Mg15Zn4O19 (space group R-3) by G0W0@r2SCAN, before the exciton → calculated band gap by G0W0, before the exciton 6.11 eV
Ga2S3 (space group I-42d, tetragonal) by G0W0@r2SCAN, before the exciton → calculated band gap by G0W0, before the exciton 3.15 eV